Simulation summary

r²SCAN run on Al in place of Si at the interface of NiSi2(111) on Si(111), type B, 1.95×10¹⁴ per cm² (remark: an idealized interface; this method failed its lab check) finished: relative energy (Si site in bulk-like NiSi2 vs. main interface site) = -0.47 eV